First-principles data

At the DFT (r2SCAN) level, NbNi2Ru [P4/mmm] shows a magnetic moment per formula unit of 0.57 μB. According to DFT (r2SCAN), Ru3RhSi4 [Im-3m] has a magnetic moment per formula unit of 0.00 μB. According to r2SCAN+rVV10, Ag1 Br3 Ca1 [R3c, rhombohedral] has a magnetic moment per formula unit of 0.00 μB. According to r2SCAN+rVV10, H1 N2 Ta1 [R3m, rhombohedral] has a magnetic moment per formula unit of 0.00 μB. According to r2SCAN+rVV10, Bi1 Se5 Y7 [Cmcm, orthorhombic] has a magnetic moment per formula unit of 0.76 μB. According to rev-vdW-DF2, RbNaZn2P2 [Pmma] has a magnetic moment per formula unit of 0.00 μB. At the DFT (r2SCAN) level, Cu1 Pd5 Ti6 [Immm, orthorhombic] shows a magnetic moment per formula unit of 0.00 μB. At the r2SCAN+rVV10 level, Cl12 Ir1 Sc7 [R-3, rhombohedral] shows a magnetic moment per formula unit of 0.00 μB. According to DFT (r2SCAN), H7 Hf1 Y2 [P-3m1, trigonal] has a magnetic moment per formula unit of 0.00 μB. According to DFT (r2SCAN), La1 Rh1 [P6₃/mmc, hexagonal] has a magnetic moment per formula unit of 0.00 μB. According to hybrid DFT (HSE06), Mn4ZnSSeTe3 [Cm] (remark: not the ground state) has a magnetic moment per formula unit of 20.0 μB. According to revPBE+D3, CaC2-type potassium superoxide has a magnetic moment per formula unit of 1.00 μB. According to DFT (r2SCAN), Al2 Cu1 Ti1 [P4/mmm, tetragonal] has a magnetic moment per formula unit of 0.00 μB. At the r2SCAN+rVV10 level, Co3B [Pnma] shows a magnetic moment per formula unit of 4.25 μB. At the r2SCAN+U+rVV10 level, Tl3CrBrCl4 [C2/c] shows a magnetic moment per formula unit of 0.00 μB. According to EV93, As1 Mn1 Mo1 [P4/nmm, tetragonal] has a magnetic moment per formula unit of 0.00 μB.